Calculated properties

With GGA-PBEsol, we obtain for GaBPSb (P3m1, No. 156) (-4.5% axial strain in the [0001] direction) a shear modulus (Hill average) of 64.60 GPa, a Young's modulus (Hill average) of 161.3 GPa, an elastic constant C11 of 199.2 GPa, an elastic constant C12 of 56.14 GPa and an elastic constant C13 of 43.85 GPa.

Calculations on Sr2MoWO8 (I-4, No. 82) with PET-OMAD-S (machine-learned potential) yield a shear modulus (Hill average) of 31.63 GPa, a Young's modulus (Hill average) of 82.39 GPa, a highest zone-centre vibration of the computed cell of 905.8 cm⁻¹, an energy of mixing from SrMoO4 and SrWO4 in the I41/a structure of 0.019 meV/atom, a Poisson's ratio (Hill average) of 0.302 and a longitudinal speed of sound in a polycrystal of 4.463 km/s.